Calculations on monoclinic Bi2Ge3Te6 (C2/m) with r2SCAN+D4 yield a unit-cell volume (44 atoms) of 1400 Å³.

Calculations on CO2 (P6222) with GGA-PBEsol yield a unit-cell volume (9 atoms) of 72.85 Å³ and a volume per atom of 8.094 Å³.

Calculations on monoclinic SrMg5Sn2O (Cm) with GGA-PBEsol yield a unit-cell volume (Z = 2) of 382.1 Å³.

With GGA-PBEsol, we obtain for tetragonal Fr2AgYBr2Cl4 (I4/mmm) a unit-cell volume of 629.4 Å³ and a number of formula units Z of 2.

Calculations on cubic ScCu7O12 (Im-3) with GGA-PBEsol yield a unit-cell volume of 370.1 Å³ and a number of atoms in the cell of 40.

Calculations on rhombohedral PbSi7 (R3m) with PET-OMAD-S (machine-learned potential) yield a unit-cell volume (hexagonal axes) of 528.6 Å³ and a number of formula units Z of 3.

Calculations on antiperovskite Pr3InN (Pm-3m) with r²SCAN yield a unit-cell volume of 131.2 Å³ and a number of atoms in the cell of 5.

Calculations on monoclinic Sr2LaNbO6 (C2/m) with BEEF-vdW yield a unit-cell volume of 312.4 Å³ and a number of formula units Z of 2.